First-principles data

crystal, space group, case, functional, remark, result
InGaZnO4, P2/m, "interstitial F next to interstitial F, an ordered alloy", hybrid DFT (HSE06), shallow levels aren't counted, highest stable q 0 e; q_min (most negative stable charge) -2 e
alpha-quartz SiO2, P3221, B on Si's site next to N on O's site, hybrid DFT (HSE06), B_Si–N_O(+3) may not be converged; the host may rearrange around B_Si–N_O(+3); shallow levels aren't counted, highest stable q 3 e
4H-SiC, -, B–H defect pair (B(C)–H(i)), hybrid DFT (HSE06), shallow levels aren't counted, highest stable q 0 e; q_min (most negative stable charge) -2 e
alpha-quartz GeO2, "P3121, trigonal", Si–H defect pair (Si(Ge)–H(i)), hybrid DFT (HSE06), shallow levels aren't counted, highest stable q 1 e
m-HfO2, -, Sc–Sn defect pair (Sc(Hf)–Sn(Hf)), hybrid DFT (HSE06), shallow levels aren't counted, highest stable q 2 e; q_min (most negative stable charge) -3 e
zinc blende GaAs, -, Ga–Zn defect pair (Ga(As)–Zn(Ga)), hybrid DFT (HSE06), shallow levels aren't counted, highest stable q 1 e; q_min (most negative stable charge) -2 e